Formula & Space group & Method & Reflectance (450 nm) [%] & Reflectance (550 nm) [%] & Reflectance (633 nm) [%] & Reflectance (650 nm) [%] \\
\hline
cubic ZnMgLaCa & F$\bar{4}$3m & r2SCAN & 53 & 68 & 59 & 58 \\